Calculated properties

crystal & space group & method & result \\
\hline
CoAu3Ta4 & P-3m1 & HSE & volume of the conventional unit cell 151.7 Å³; number of formula units Z 1; volume per atom 18.96 Å³ \\
rhombohedral Pb$_{3}$Zn$_{2}$S$_{2}$Se$_{3}$ & #160 & LC-ωPBE & conventional cell volume (hexagonal axes) 784.1 Å³; number of formula units Z 3 \\
hexagonal La$_{2}$Zn$_{2}$I & #187 & MACE-MPA-0 (machine-learned potential) & cell volume (Z = 1) 145.4 Å³ \\
Zr5InSn3 & P63/mcm & r²SCAN & unit-cell volume 399.6 Å³; number of formula units Z 2 \\
monoclinic TaAsO & #14 & GGA-PBE & conventional cell volume 189.2 Å³; number of atoms in the cell 12 \\
triclinic BaSeS & #2 & r²SCAN+rVV10 & unit cell volume 186.4 Å³; number of atoms in the cell 6 \\
tetragonal PaCl$_{4}$F & #87 & r²SCAN+rVV10 & volume of the conventional unit cell 332.8 Å³; number of atoms in the cell 12 \\
tetragonal Co$_{2}$Pd$_{2}$Ni & #107 & LDA & cell volume 117.9 Å³; number of formula units Z 2 \\
rhombohedral Li$_{2}$O$_{2}$ & #160 & r²SCAN & unit cell volume (hexagonal axes, Z = 3) 97.20 Å³; volume per atom 8.100 Å³ \\
Y5BiSc2O12 & P1 & SevenNet-0 (machine-learned potential) & cell volume V 295.1 Å³; number of atoms in the cell 20 \\
orthorhombic MgHgS$_{2}$ & #31 & SevenNet-l3i5 (machine-learned potential) & unit cell volume 185.9 Å³; number of formula units Z 2; volume per atom 23.24 Å³ \\
monoclinic Os$_{2}$GaP & #4 & GGA-PBEsol & cell volume V 112.3 Å³; number of atoms in the cell 8 \\